Calculated properties

CsAgI₂Br₆ [No. 1]
functional: r2SCAN+rVV10
rigid-layer exfoliation energy: 14.1 meV Å⁻²
interlayer distance in the bulk crystal: 7.13 Å
nearest atom-pair distance across the interlayer gap: 3.33 Å